Calculated properties

Crystal  Space group  Theory  Remark  Result
hexagonal AgCuO2  P6_3/mmc  r²SCAN  -  energy above hull 0.0 meV/atom; cohesive energy 3.62 eV/atom; density 7.22 g/cm³
tetragonal Sr8Bi4H2O  I4/mmm  r²SCAN+rVV10  -  energy above hull 3 meV/atom; cohesive energy 3.56 eV/atom; density 5.84 g/cm³; formation energy with spin-orbit coupling -1.327 eV/atom
tetragonal iridium diselenide (IrSe2)  P4_2/mnm  HSE06  -  lowest optical phonon at the zone centre (negative if imaginary) -94.64 cm⁻¹
orthorhombic LaMg2Pd  Cmcm  r²SCAN  -  field gradient Vzz (La) 5.41 ×10²¹ V/m²; field gradient's asymmetry (La) 0.26; quadrupole coupling size (La) 27.0 MHz; highest NQR line (La) 5.74 MHz; field gradient Vzz (Mg) -0.62 ×10²¹ V/m²; field gradient's asymmetry (Mg) 0.53
monoclinic Pt5Ag3  C2/m  r²SCAN  -  volume 15.9 Å³/atom
monoclinic Mg2ZrPd8  C2/m  r²SCAN  -  mean Bader charge (Mg) 1.59 e; mean Bader charge (Zr) 1.83 e; mean Bader charge (Pd) -0.63 e
glassy Si–Se (48 at.% Si and 52 at.% Se)  -  r²SCAN  a learned potential made the glass  static dielectric constant 7.904
orthorhombic LaMg2Ga4  Immm  r²SCAN  -  elastic constant (C44) 20.9 GPa; elastic constant (C55) 38.5 GPa; elastic constant (C66) 39.0 GPa
Y2NiRuO6  P21/c  r²SCAN+U  -  density 6.37 g/cm³
tetragonal LaPt3Sn  P4mm  r²SCAN  -  plasma frequency 4.09 eV; rms Fermi velocity 6.06 ×10⁵ m/s; resistivity times mean free path 19.1 ×10⁻¹⁶ Ω m²; lowest plasma frequency 3.98 eV; highest plasma frequency 4.31 eV; resistivity times mean free path along best axis 17.8 ×10⁻¹⁶ Ω m²
monoclinic C4H6O4  P2_1/c  r²SCAN+rVV10  -  mean phonon frequency (C) 910 cm-1; mean phonon frequency (H) 1673 cm-1; mean phonon frequency (O) 506 cm-1
monoclinic Cs3AlO3  P2_1/c  r²SCAN  -  shear modulus 9.9 GPa; Young's modulus 26.1 GPa; Poisson ratio 0.33; density 4.75 g/cm³; hydrostatic bulk modulus 22.8 GPa; universal anisotropy index 1.8
tetragonal CdIn2GeAs4  I-42m  r²SCAN+SOC  The undoped crystal's own electrons and holes change the coefficient by 10 μV/K or more up to 10¹⁸ per cm³ at 300 K, up to 10¹⁹ at 600 K and up to 10¹⁹ at 900 K, and the second set's often at heavier doping and lower temperature too. Those values, of which some even have their sign reversed, hang on the gap, and on giving electrons and holes the same relaxation time. r2SCAN usually makes a gap too narrow. HSE06 gives these bands a gap of 0.44 eV  undoped Seebeck coefficient with scattering by density of states (300 K) -134 μV/K; undoped Seebeck coefficient with scattering by density of states (600 K) -61 μV/K; undoped Seebeck coefficient with scattering by density of states (900 K) -43 μV/K
tetragonal Ti2Ru3Ga  P4/mmm  r²SCAN  -  volume 14.1 Å³/atom
triclinic Hf3TiO8  P-1  HSE06  -  calculated band gap 4.59 eV
P-421m BaSe3(101) on P-6m2 InSe(0001), fit 2  -  r²SCAN+rVV10  -  work of separation 0.279 J/m²; shortest distance across 3.09 Å; interface dipole -0.109 eV